BaTiTeO6 (space group P312) by r2SCAN -> maximum longitudinal piezoelectric coefficient e_33* 0.08 C/m², maximum longitudinal piezoelectric strain coefficient 0.8 pC/N, maximum piezoelectric strain constant in shear 1.7 pC/N, magnitude of the piezoelectric charge constant under hydrostatic pressure 0.0 pC/N, highest longitudinal piezoelectric coefficient g 6.5 mV m/N, max. thickness-mode k² 0.0 %
LaAgMo2O8 (space group I-4) by r2SCAN -> maximum longitudinal piezoelectric coefficient e_33* 0.20 C/m², maximum longitudinal piezoelectric strain coefficient 4.7 pC/N, maximum piezoelectric strain constant in shear 10.6 pC/N, magnitude of the piezoelectric charge constant under hydrostatic pressure 0.0 pC/N, highest longitudinal piezoelectric coefficient g 40.5 mV m/N, max. thickness-mode k² 0.3 %